First-principles data

Task: estimate the r²SCAN+rVV10 result for WOF4 (I4).
Answer: volume of the conventional unit cell 157.8 Å³ and number of atoms in the cell 12

Q: What does r2SCAN give for Ba2SnO3 (P21/c)?
A: The cell volume (24 atoms) is 508.3 Å³.